First-principles data

[r²SCAN shifted to the HSE06 gap] CsHIF7 (P-1): refractive index at 589 nm (at 58° from c) = 1.53, refractive index at 589 nm (at 34° from a) = 1.57, refractive index at 589 nm (at 21° from b) = 1.60
[r²SCAN+U] RbTl2NpBr6 (P21/c): formation energy = -1.59 eV per atom